r2SCAN+U predicts that TaTi3Sr4O12 (space group Im-3m) has a unit cell volume of 492.0 Å³ and a number of formula units Z of 2.

PBEsol predicts that Hf2Cr2C3 (space group C2/m) has a unit cell volume (Z = 2) of 158.9 Å³.

PET-OMat-S (machine-learned potential) predicts that LaKO2 (space group R3m) has a unit cell volume (hexagonal axes) of 231.4 Å³, a number of atoms in the cell of 12 and a volume per atom of 19.28 Å³.

HSE06 predicts that KCsSe (space group P42/mmc) has a unit cell volume (Z = 2) of 270.0 Å³.

HSE06 predicts that InLaCa2Se4 (space group P2/m) has a unit cell volume of 229.1 Å³ and a number of atoms in the cell of 8.

HSEsol predicts that InK3Br4 (space group I4/mmm) has a unit cell volume of 562.2 Å³, a number of formula units Z of 2 and a volume per atom of 35.14 Å³.

PBEsol gives L10 AlTi a unit cell volume (2 atoms) of 31.53 Å³.

LDA predicts that cubic ZrC has a unit cell volume (Z = 4) of 100.0 Å³.

PBEsol gives La3AgO6 (space group P2/m) a unit cell volume of 150.8 Å³, a number of formula units Z of 1 and a volume per atom of 15.08 Å³.

MACE-MPA-0 (machine-learned potential) predicts that NaLiCu2O2 (space group Immm) has a unit cell volume of 337.9 Å³, a number of formula units Z of 4 and a volume per atom of 14.08 Å³.

HSE06 predicts that Mn3NP (space group Cmcm) (remark: doubtful) has a unit cell volume (20 atoms) of 281.4 Å³.

r2SCAN+D3 gives InBr (space group Cmcm) a unit cell volume (8 atoms) of 251.5 Å³.